DFT results

When a missing zinc atom (v_Zn) in tetragonal zinc diphosphide is calculated with r2SCAN with HSE06 band edges (remark: further charges may be stable), the unpaired electrons (charge 0) is 2, the unpaired electrons (charge -1) is 1 and the unpaired electrons (charge -2) is 0.00. When a tungsten dopant on a niobium site (W_Nb) in magnesium niobium oxide (Mg3Nb2O8) [Cmce] is calculated with r2SCAN with HSE06 band edges, the unpaired electrons (charge +1) is 0.00, the unpaired electrons (charge 0) is 1, the unpaired electrons (charge -1) is 0.00, the unpaired electrons (charge -2) is 1 and the unpaired electrons (charge -3) is 0.00. We ran r2SCAN with HSE06 band edges on a missing magnesium atom (v_Mg) in Mg2(BO3)F [Pnma] (multiplicity 4, Wyckoff letter c, fractional position 0.13, 0.25, 0.57) (remark: further charges may be stable) and found that its unpaired electrons (charge -1) is 1 and its unpaired electrons (charge -2) is 0.00. When a bismuth antisite on the sulfur site (Bi_S) in potassium bismuth disulfide [R-3m] is calculated with r2SCAN+rVV10 with HSE06 band edges (remark: further charges may be stable), the unpaired electrons (charge +3) is 0.00, the unpaired electrons (charge 0) is 1 and the unpaired electrons (charge -1) is 0.00.